1. Ti2BiNaO6 in #36: r2SCAN+rVV10 volume 12.1 Å³/atom
2. ZnPtY in #62: r2SCAN+rVV10 net moment 0.00 μB/atom
3. Cu8Li15Si6 in #147: BEEF-vdW volume 14.0 Å³/atom
4. K3SbSe4 in #36: DFT (PBE) energy of formation -0.87 eV/atom